Computed values

Formula	Space group	Method	Result
La2Cu2O5	P42/m	r²SCAN	cell volume 244.4 Å³; number of formula units Z 2
trigonal InAl2P3	P3m1	MACE-MPA-0 (machine-learned potential)	volume of the unit cell (Z = 1) 135.3 Å³
monoclinic RbGeH2	C2	r²SCAN	volume of the conventional unit cell (Z = 4) 396.1 Å³
tetragonal WRu2Ni	P4/mmm	r2SCAN+rVV10	unit cell volume 52.79 Å³; number of atoms in the cell 4; volume per atom 13.20 Å³
orthorhombic HfGe	Pnma	HISS	unit cell volume (8 atoms) 143.8 Å³
monoclinic NaOsTeO6	P2/c	r2SCAN+rVV10	volume of the conventional unit cell (Z = 2) 231.5 Å³; volume per atom 12.86 Å³
monoclinic ordered LiTe0.5S1.5	P21/c	GGA-PBEsol	conventional cell volume 464.9 Å³; number of atoms in the cell 24
tetragonal SrCu2As2	I4/mmm	SevenNet-0 (machine-learned potential)	cell volume V 193.6 Å³; number of formula units Z 2
tetragonal Sc5In4Al	P4/mmm	r²SCAN	volume of the unit cell 216.8 Å³; number of formula units Z 1
tetragonal Fe4Al3Si	I4/mmm	r²SCAN	cell volume V (16 atoms) 187.8 Å³; volume per atom 11.74 Å³
tetragonal CuAg2TaSe4	P-42m	GGA-PBEsol	unit cell volume 207.7 Å³; number of formula units Z 1
trigonal PbSi3C2Ge2	P3m1	LDA	unit cell volume 139.5 Å³; number of formula units Z 1
cubic Mg3P2	Pn-3m	MACE-MPA-0 (machine-learned potential)	cell volume V (Z = 2) 216.3 Å³
Ca2AuAs	Fm-3m	r²SCAN	cell volume (Z = 4) 376.9 Å³
GeSiO4	P21	LDA	volume of the conventional unit cell (12 atoms) 163.3 Å³
tetragonal La2Pd2O5	P42/m	r²SCAN	unit cell volume (Z = 2) 253.3 Å³
tetragonal V2MnSi2	P4/mbm	r²SCAN	volume of the unit cell 129.6 Å³; number of formula units Z 2; volume per atom 12.96 Å³
tetragonal Zr2NbGe2	P4/mbm	GGA-PBEsol	unit-cell volume (Z = 2) 180.3 Å³
cubic Laves phase SrPd2	Fd-3m	GGA-PBE	unit cell volume 499.6 Å³; number of formula units Z 8
cubic Ni7Pt24Pb	Pm-3m	r²SCAN	volume of the conventional unit cell (Z = 1) 471.7 Å³
delafossite CuScO2	R-3m	SevenNet-0 (machine-learned potential)	unit cell volume (hexagonal axes) 156.6 Å³; number of formula units Z 3
cubic TiW3Fe4	Im-3m	r²SCAN	conventional cell volume 217.1 Å³; number of atoms in the cell 16
orthorhombic SrSi2	Pnma	GGA-PBEsol	cell volume (Z = 8) 589.1 Å³
orthorhombic FrK3I4	Cmmm	HISS+SOC	cell volume 788.9 Å³; number of formula units Z 2